{"compound": "orthorhombic Rb3VO2S2", "space_group": "Fmm2, #42", "method": "r2SCAN+rVV10", "quadrupole coupling size (O) [MHz]": 1.22, "highest NQR line (O) [MHz]": 0.346, "field gradient Vzz (S) [×10²¹ V/m²]": -3.47, "field gradient's asymmetry (S)": 0.95, "quadrupole coupling size (S) [MHz]": 5.83, "highest NQR line (S) [MHz]": 3.33}
{"compound": "perovskite zinc metagermanate", "space_group": "Pnma, #62", "method": "r2SCAN meta-GGA", "volume [Å³/atom]": 9.3}
{"compound": "MgZnMnO4", "space_group": "Imma", "system": "at 300 K", "method": "r2SCAN+U", "lattice thermal conductivity [W/(m K)]": 20, "isotopically pure lattice thermal conductivity [W/(m K)]": 20, "lattice thermal conductivity in 100 nm grains [W/(m K)]": 10, "lattice thermal diffusivity [mm²/s]": 6.6, "isochoric heat capacity [MJ/(m³ K)]": 2.95, "heat capacity weighted anharmonic linewidth percent of frequency": 0.89}
{"compound": "Cu2CdSiSe2S2", "space_group": "C2", "method": "r2SCAN meta-GGA", "largest Pockels coefficient [pm/V]": 2.42, "largest n3r [pm/V]": 51.3, "largest n3r over the permittivity along the field [pm/V]": 4.88}
{"compound": "tetragonal Y2NiAl4Ge2", "space_group": "I4/mmm, #139", "method": "PBEsol+DMFT", "largest lasting moment of a d shell in the paramagnet [μB]": 0.014, "largest instantaneous moment of a d shell [μB]": 0.955, "mass enhancement of the quasiparticles": 1.013}
{"compound": "orthorhombic LaRhGa2", "space_group": "Cmcm, #63", "method": "r2SCAN meta-GGA", "elastic constant (C44) [GPa]": 38.0, "elastic constant (C55) [GPa]": 65.0, "elastic constant (C66) [GPa]": 0.2}
{"compound": "trigonal CsAl(PO4)F", "space_group": "P3, #143", "method": "HSEsol", "calculated band gap [eV]": 6.76}
{"compound": "La3S4 deposited on H-terminated diamond(100)", "method": "r2SCAN with HSE06 band edges", "remark": "this method failed its lab check", "electron barrier [eV]": 4.87, "hole barrier [eV]": 0.42}
{"compound": "trigonal ordered Cd0.5Hg0.5S", "space_group": "P3m1, #156", "system": "(11-20) facet, 8.3 Å slab", "method": "HSE12s", "surface electron affinity [eV]": 4.18}
{"compound": "trigonal zirconium phosphite", "space_group": "P-3, #147", "system": "mobile holes (h⁺)", "method": "r2SCAN + SOC", "Seebeck coefficient at 900 K (doping 1e+18 per cm³) [μV/K]": 777, "Seebeck coefficient at 900 K (doping 1e+19 per cm³) [μV/K]": 579, "Seebeck coefficient at 900 K (doping 1e+20 per cm³) [μV/K]": 381, "Seebeck coefficient at 900 K (doping 1e+21 per cm³) [μV/K]": 186}
{"compound": "Fm-3m Cs2PtCl6(111) on Fm-3m Cs2TeCl6(111)", "method": "r2SCAN+rVV10 with HSE06 band edges", "valence offset (film less substrate) [eV]": -0.861, "conduction offset (film less substrate) [eV]": -0.896}
{"compound": "tetragonal NaMnSb", "space_group": "P4/nmm, #129", "method": "r2SCAN meta-GGA", "highest phonon frequency [cm-1]": 218, "highest longitudinal phonon frequency at gamma [cm-1]": 215, "mean phonon frequency [cm-1]": 132, "Debye temperature of the mean phonon frequency [K]": 253, "widest phonon gap [cm-1]": 0, "zero point energy [meV/atom]": 24.6}